Simulation summary

## V$_{5}$MoFe$_{2}$ (space group I4/mmm), Co dopant on a Fe site, doped with 25% cobalt
r²SCAN results
remark: doubtful: the cells may be in different spin or electronic states, so their differences needn't come from the stated change
mean distance from the doped site to its 8 nearest neighbours: 2.568 Å